Calculated properties

Formula  Symmetry  Functional  Remark  Result
LiMg₂Zr  #225  r²SCAN  -  unit cell volume 343.8 Å³; number of formula units Z 4
SrLaNO  R3m  HSE  -  unit-cell volume (hexagonal axes, 12 atoms) 216.4 Å³
BaO₆SrTiZr  #84  MACE-MPA-0 (machine-learned potential)  -  volume of the unit cell 276.6 Å³; number of formula units Z 2
Ge2S3Te  Ima2  GGA-PBE  -  unit cell volume (24 atoms) 523.1 Å³
LaCu2  P6/mmm  r²SCAN  -  conventional cell volume 61.79 Å³; number of formula units Z 1
Au7Cu  Fmmm  GGA-PBEsol  -  volume of the conventional unit cell 525.0 Å³; number of formula units Z 4; volume per atom 16.41 Å³
TiSe₂ (titanium diselenide)  #11  HSE  doubtful: it relaxed to a cell whose proportions differ from the given one's by over 8%  unit-cell volume (Z = 2) 148.3 Å³
zinc-blende CdSe  F-43m  optB86b-vdW  -  unit cell volume 232.5 Å³; number of atoms in the cell 8; volume per atom 29.07 Å³
Li₁₁Mg₂N₅  #160  r²SCAN  -  conventional cell volume (hexagonal axes, Z = 3) 496.3 Å³
Cd2PI  P3m1  PET-MAD-S 1.6 (machine-learned potential)  -  cell volume 127.5 Å³; number of atoms in the cell 4
CrFeCoSi  F-43m  optB86b-vdW  doubtful  volume of the unit cell 176.1 Å³; number of atoms in the cell 16
AlBInN₇Sc₄  #8  PET-OMAD-S (machine-learned potential)  -  cell volume V 301.8 Å³; number of formula units Z 2
TlTi11Ge11TaO48  Amm2  r²SCAN  -  conventional cell volume 1469 Å³; number of formula units Z 2; volume per atom 10.20 Å³
CoPd₂Sc₃  #123  SevenNet-0 (machine-learned potential)  -  volume of the unit cell (6 atoms) 103.3 Å³
In₅PdPtSr  #44  r²SCAN  -  cell volume 377.9 Å³; number of formula units Z 2
As₄BGa₄Sb  #160  r²SCAN  -  unit cell volume (hexagonal axes, 30 atoms) 664.9 Å³
CrTe2  Pa-3  SevenNet-l3i5 (machine-learned potential)  -  cell volume V (Z = 4) 300.0 Å³
Bi₃MnRh  #65  r2SCAN+rVV10  -  conventional cell volume (20 atoms) 501.6 Å³; volume per atom 25.08 Å³
CsLa4InTe4  P2/m  r2SCAN+rVV10  -  unit-cell volume (Z = 2) 752.6 Å³; volume per atom 37.63 Å³
CaPtAs  Pmc21  GGA-PBEsol  -  conventional cell volume 250.7 Å³; number of atoms in the cell 12
MgRuIrSn  F-43m  rSCAN  -  unit-cell volume 248.2 Å³; number of formula units Z 4
CdMg₂MnSeTe₃  #6  GGA-PBEsol  not the ground state  cell volume (Z = 1) 246.9 Å³
Al₃Sc₅  #123  GGA-PBEsol  -  unit cell volume (Z = 1) 161.3 Å³
IrO₃Ru  #161  GGA-PBE  -  cell volume V (hexagonal axes, 30 atoms) 329.2 Å³
tetragonal thallium monoselenide  -  vdW-DF2  -  cell volume V (Z = 8) 538.9 Å³
AlN₄Sc₃  #31  r²SCAN  -  unit cell volume 896.8 Å³; number of atoms in the cell 80
InCrBr3  P21/c  GGA-PBEsol  -  unit cell volume (Z = 4) 545.3 Å³
C₂Co₄FeRuSc₂  #139  PET-OMat-S (machine-learned potential)  -  cell volume (Z = 2) 230.6 Å³; volume per atom 11.53 Å³
MnO₆RaTe  #149  SCAN  -  cell volume 135.6 Å³; number of atoms in the cell 9
Ca3CuSn2  P4/mmm  r2SCAN+SOC  -  unit cell volume (Z = 1) 155.6 Å³
Rb4YPu3O12  Immm  r2SCAN+U  -  volume of the unit cell (Z = 2) 637.2 Å³
Bi₂CCa₆  #164  r²SCAN  -  cell volume V (Z = 1) 261.4 Å³; volume per atom 29.05 Å³